{"formula": "Na3BiMg2O6", "sg": "C2/m", "xc": "r2SCAN", "phonon contribution to the entropy (T = 50 K) [J/(mol K)]": 8, "phonon contribution to the entropy (T = 100 K) [J/(mol K)]": 43, "phonon contribution to the entropy (T = 200 K) [J/(mol K)]": 142, "phonon contribution to the entropy (T = 298 K) [J/(mol K)]": 228, "phonon contribution to the entropy (T = 600 K) [J/(mol K)]": 414, "phonon contribution to the entropy (T = 1000 K) [J/(mol K)]": 562}